Computed values

PET-OMAD-S (machine-learned potential) gives B2 MgLa (space group Pm-3m) a volume of the unit cell of 60.09 Å³ and a number of atoms in the cell of 2.

AM05 gives La2AuGe (space group Fm-3m) a volume of the unit cell of 411.8 Å³ and a number of formula units Z of 4.

r2SCAN+U gives YNiNbO₅ (space group P2₁/c) a volume of the unit cell of 378.2 Å³ and a number of atoms in the cell of 32.

WC gives Cd₂Ge₂P₃As (space group C2) a volume of the unit cell of 365.7 Å³ and a number of formula units Z of 2.

PET-MAD-S 1.6 (machine-learned potential) gives SrZrPt₂ (space group P4/mmm) a volume of the unit cell of 87.36 Å³, a number of atoms in the cell of 4 and a volume per atom of 21.84 Å³.

hybrid DFT (HSE06) gives Cu₃S (space group Cmcm) (remark: doubtful: it relaxed to a cell whose proportions differ from the given one's by over 8%) a volume of the unit cell (16 atoms) of 222.1 Å³.

WC gives Sn₂Ge₅Se₇ (space group C2/m) a volume of the unit cell of 669.8 Å³ and a number of atoms in the cell of 28.

DFT (PBE) gives Fe (space group Fm3̄m) (remark: doubtful) a volume of the unit cell (4 atoms) of 40.90 Å³ and a volume per atom of 10.23 Å³.